Computed values

Q: What does r²SCAN+D3(BJ) give for Ba2LiNS (space group P4/mmm, No. 123)?
A: The unit cell volume (5 atoms) is 118.3 Å³ and the volume per atom is 23.65 Å³.

Task: estimate the BLYP result for InPS4 (space group I-4).
Answer: unit cell volume (Z = 2) 345.6 Å³

Task: estimate the r2SCAN result for In3Y2Si (space group Pmm2, No. 25).
Answer: unit cell volume 145.1 Å³, number of formula units Z 1 and volume per atom 24.18 Å³

Q: What does r²SCAN+U give for Tc2Nb2Cu3O12 (space group Pn-3, No. 201)?
A: The unit cell volume is 419.1 Å³, the number of atoms in the cell is 38 and the volume per atom is 11.03 Å³.